Cd2Fe3Si (R-3m)
functional: PBEsol+DMFT
coefficient of the T-linear term in the electronic heat capacity: 166.38 mJ/(mol K²)

Hf2MoCu (P4/mmm)
functional: PBEsol+DMFT
coefficient of the T-linear term in the electronic heat capacity: 8.604 mJ/(mol K²)

RuNi6Zn (No. 123)
functional: PBEsol+DMFT
coefficient of the T-linear term in the electronic heat capacity: 36.840 mJ/(mol K²)

NbNiCo4 (No. 216), same cell size and shape as NbRhCo4
functional: PBEsol+DMFT
coefficient of the T-linear term in the electronic heat capacity: 77.52 mJ/(mol K²)

infinite-layer CaCuO2, (100) plane strained biaxially by +2%
functional: PBEsol+DMFT
coefficient of the T-linear term in the electronic heat capacity: 3.872 mJ/(mol K²)

Ti3Cu4 (No. 139), (001) plane strained biaxially by -2%
functional: PBEsol+DMFT
coefficient of the T-linear term in the electronic heat capacity: 15.575 mJ/(mol K²)

Co2RuSi2 (No. 160), same cell size and shape as Co2NiSi2
functional: PBEsol+DMFT
coefficient of the T-linear term in the electronic heat capacity: 18.705 mJ/(mol K²)

MgNi2AuN (No. 123)
functional: PBEsol+DMFT
coefficient of the T-linear term in the electronic heat capacity: 11.540 mJ/(mol K²)

CoSn2 (I4/mcm)
functional: PBEsol+DMFT
coefficient of the T-linear term in the electronic heat capacity: 4.980 mJ/(mol K²)

Heusler NbCo2Al
functional: PBEsol+DMFT
coefficient of the T-linear term in the electronic heat capacity: 25.556 mJ/(mol K²)

Cr3N (No. 187)
functional: PBEsol+DMFT
coefficient of the T-linear term in the electronic heat capacity: 25.928 mJ/(mol K²)

Cu2BiO4 (I41/a)
functional: PBEsol+DMFT
coefficient of the T-linear term in the electronic heat capacity: 20.195 mJ/(mol K²)

Ti2VCN2(0 0 1) slab (No. 139), film thickness 12.7 Å
functional: PBEsol+DMFT
coefficient of the T-linear term in the electronic heat capacity: 8.886 mJ/(mol K²)

vanadium digermanide (VGe2) (No. 139)
functional: PBEsol+DMFT
coefficient of the T-linear term in the electronic heat capacity: 3.627 mJ/(mol K²)

CoNi3Cu4 (No. 115)
functional: PBEsol+DMFT
coefficient of the T-linear term in the electronic heat capacity: 77.984 mJ/(mol K²)

Nb2CuAl (No. 139)
functional: PBEsol+DMFT
coefficient of the T-linear term in the electronic heat capacity: 5.496 mJ/(mol K²)